Q: What does PBEsol give for Zr2CSe MAX phase (#194)?
A: The conventional cell volume (8 atoms) is 127.8 Å³.

Q: What does r2SCAN give for orthorhombic Mn3ZnB4 (#47)?
A: The cell volume (8 atoms) is 72.48 Å³ and the volume per atom is 9.060 Å³.

Task: estimate the SOGGA result for monoclinic Sc2SnSe4 (#12).
Answer: unit-cell volume 355.2 Å³ and number of formula units Z 2

Task: estimate the MACE-MPA-0 (machine-learned potential) result for BaO (F-43m).
Answer: unit cell volume (Z = 4) 219.8 Å³ and volume per atom 27.48 Å³

Task: estimate the PBEsol result for monoclinic CsCaMnCl6 (#5).
Answer: unit cell volume 580.9 Å³ and number of formula units Z 2

Q: What does OFR2 give for cubic Mn8CN (#225)?
A: The unit cell volume (Z = 4) is 454.4 Å³.

Q: What does r2SCAN give for triclinic Ca2GaSnN3 (#2)?
A: The unit-cell volume (Z = 2) is 208.2 Å³ and the volume per atom is 14.87 Å³.

Task: estimate the HSE06 result for trigonal YCu3Sb2 (#164).
Answer: cell volume (6 atoms) 115.8 Å³

Task: estimate the r2SCAN result for trigonal In3Al3P2Sb4 (#156).
Answer: unit cell volume 348.8 Å³ and number of atoms in the cell 12

Task: estimate the optB88-vdW result for monoclinic ZrSi5C2Ge4 (#6).
Answer: cell volume 210.7 Å³ and number of atoms in the cell 12

Q: What does optPBE-vdW give for rhombohedral Sc2In2N (#166)?
A: The cell volume V (hexagonal axes) is 291.3 Å³ and the number of formula units Z is 3.

Q: What does optB88-vdW give for tungstenite (WS2) (#194)?
A: The unit cell volume is 109.9 Å³ and the number of atoms in the cell is 6.

Task: estimate the r2SCAN+rVV10 result for tetragonal Cs2ZrI2Br4 (#139).
Answer: conventional cell volume (18 atoms) 683.6 Å³

Task: estimate the PET-MAD-S 1.6 (machine-learned potential) result for hexagonal Ba2H3NO6 (#189).
Answer: unit-cell volume (12 atoms) 158.4 Å³ and volume per atom 13.20 Å³

Q: What does PBE give for tetragonal Pt5SnPb (#123)?
A: The cell volume V (Z = 1) is 130.3 Å³ and the volume per atom is 18.62 Å³.

Task: estimate the r2SCAN+U result for cubic Ni3Fe2TiO8 (#212).
Answer: unit cell volume 582.4 Å³, number of atoms in the cell 56 and volume per atom 10.40 Å³

Q: What does SevenNet-0 (machine-learned potential) give for monoclinic BaSrMgSi2O7 (#4)?
A: The unit cell volume is 360.1 Å³ and the number of atoms in the cell is 24.

Task: estimate the PET-OMat-S (machine-learned potential) result for tetragonal Na2CaMgAs2 (#115).
Answer: unit cell volume (Z = 1) 159.8 Å³

Task: estimate the AM05 result for cubic GaSnBi2 (#225).
Answer: cell volume V 421.9 Å³ and number of atoms in the cell 16

Task: estimate the PBEsol result for W3MoRu2 (Amm2).
Answer: unit-cell volume 179.4 Å³, number of formula units Z 2 and volume per atom 14.95 Å³

Task: estimate the r2SCAN result for Heusler LuNi2Sn (Fm-3m).
Answer: volume of the conventional unit cell 256.0 Å³, number of atoms in the cell 16 and volume per atom 16.00 Å³

Q: What does r2SCANh give for rhombohedral MgTiN2 (#166)?
A: The unit cell volume (hexagonal axes, Z = 3) is 116.4 Å³.

Q: What does r2SCAN give for tetragonal Zr4NbC5 (#87)?
A: The volume of the conventional unit cell is 253.0 Å³ and the number of formula units Z is 2.

Task: estimate the r2SCAN+rVV10 result for cubic Y3CTe (#221).
Answer: unit cell volume 114.9 Å³ and number of formula units Z 1

Task: estimate the r2SCANh result for tetragonal CuMg15S16 (#139).
Answer: unit cell volume (Z = 2) 1120 Å³

Q: What does PBEsol give for TiRuO4 (P-421m)?
A: The volume of the unit cell is 124.0 Å³ and the number of formula units Z is 2.

Task: estimate the r2SCAN result for monoclinic MnPt4Cu (#11).
Answer: unit-cell volume (12 atoms) 174.6 Å³

Task: estimate the r2SCAN+D3(BJ) result for α-HgI2.
Answer: volume of the conventional unit cell 245.4 Å³ and number of atoms in the cell 6

Q: What does r2SCAN+rVV10 give for CsSH (I4/m)?
A: The unit cell volume (Z = 8) is 604.6 Å³.

Q: What does PBEsol give for Zr4C2O (C2/m)?
A: The unit cell volume is 198.0 Å³ and the number of atoms in the cell is 14.

Q: What does vdW-DF3-opt1 give for Ba2YPdO6 (Fm-3m)?
A: The volume of the conventional unit cell (Z = 4) is 575.3 Å³ and the volume per atom is 14.38 Å³.

Q: What does PET-OMat-S (machine-learned potential) give for tetragonal CoPdSi (#129)?
A: The unit cell volume (6 atoms) is 77.30 Å³.